PdCu4Au (P21/m, monoclinic)
functional: DFT-r2SCAN
CIELAB lightness: 84
color coordinate a*: 1
CIELAB b*: 6
metric chroma C*ab: 6

a-Y40O60 (at.%), Al_i center
functional: DFT-HSE06
remark: this method failed its lab check; a learned potential made the glass
σ of ε(+3/+2) − E_VBM over sites: 0.04 eV
σ of ε(+2/+1) − E_VBM over sites: 0.44 eV
σ of ε(+3/+1) − E_VBM over sites: 0.21 eV